At the r2SCAN level, MgZn3W4O16 in P2 shows a n(Zn 3d) per atom summed over filled states of 9.9, an occupied Zn 3d band centre relative to the VBM of -3.99 eV, a n(W 5d) per atom summed over filled states of 3.0, an occupied W 5d band centre relative to the VBM of -4.19 eV, a n(O 2p) per atom summed over filled states of 4.9 and an occupied O 2p band centre relative to the VBM of -2.60 eV. According to r2SCAN+U, CaMnO2 in Pmmn, no. 59 (at 300 K) has a Λ_median of heat-carrying phonons of 23 nm, a median speed of heat-carrying phonons of 3.9 km s⁻¹ and a median relaxation time of heat-carrying phonons of 5.3 ps. At the a learned potential level, amorphous Ge30Si10S48.6Se11.4 shows a ρ_mass of 3.041 g/cc, an atomic density (N) of 37.235 atoms/nm³ and an average coordination of 2.750. At the r2SCAN+rVV10 level, RbCaBi in P4/nmm, no. 129 shows a closest Ca–Bi contact distance of 3.21 Å and a closest Rb–Bi contact distance of 3.74 Å. At the r2SCAN+U+rVV10 level, CuMn2Cl6 in C2/m, no. 12 shows a ⟨μ_spin(Cu)⟩ within atomic spheres of 0.50 μ_B and a ⟨μ_spin(Mn)⟩ within atomic spheres of 4.40 μ_B. At the r2SCAN with HSE06 band edges level, O vacancy in NdBi2O4I in P4/mmm (in the growth that favours it most) (remark: further charges may be stable) shows a formation energy (EF = Eg/2) of -0.22 eV. According to r2SCAN, Y2MoMnSi2C in Cm, no. 8 has an unsigned quadrupole coupling constant (QCC) of Mn of 25.2 MHz, a highest nuclear quadrupole resonance frequency of manganese of 6.89 MHz, an electric field gradient Vzz at C of -2.78 ×10²¹ V/m² and a η of the EFG at C of 0.44. According to HSE06, NaAcBe2H8 in P-3, no. 147 has a theoretical Eg of 5.0 eV. At the HSE06 level, Tl2Ga3P3S3 in Pm, no. 6 shows a mass per unit volume of 5.111 g/cc, a nearest-neighbor distance averaged over all atoms of 2.347 Å, a length of lattice vector a of 5.646 Å, a lattice parameter b of 3.931 Å, a c-axis lattice parameter of 11.81 Å and a lattice parameter β (conventional cell) of 90.55 degrees. According to r2SCAN+U, Ba5Y8Mn4O21 in I4/m has an average partial charge on barium by Bader partitioning of 1.52 e, an average partial charge on yttrium by Bader partitioning of 2.18 e, an average partial charge on manganese by Bader partitioning of 1.41 e and an average partial charge on oxygen by Bader partitioning of -1.46 e. According to r2SCAN, Nd3FeGaSe7 in P63 has an electric field gradient Vzz at Fe of 15.7 ×10²¹ V/m², a η of the EFG at Fe of 0.09, an electric field gradient Vzz at Ga of 0.62 ×10²¹ V/m², a η of the EFG at Ga of 0.16, an unsigned quadrupole coupling constant (QCC) of Ga of 2.55 MHz and a highest nuclear quadrupole resonance frequency of gallium of 1.28 MHz. According to r2SCAN, In5GaAlAsSb6 in Cm, no. 8 has a V/N of 32 Å³ per atom. According to r2SCAN, Y2Zn2O5 in R-3m, no. 166 has a ΔEf of -2.6 eV per atom. According to RPBE, the (010) surface of Ca2Ga2O5 in Ima2 (remark: on (010), C next to Ga, H to O) has a DFT-RPBE energy of side-by-side CH4 dissociation products of -0.23 eV. At the r2SCAN level, CaMgGe2 in I4/mmm, no. 139 shows a V/N of 21 Å³ per atom. At the r2SCAN with HSE06 band edges level, Be on Ge's site in BeGeP2 in I-42d (in the growth that favours it most) (remark: further charges may be stable) shows a formation energy (EF = Eg/2) of 0.84 eV.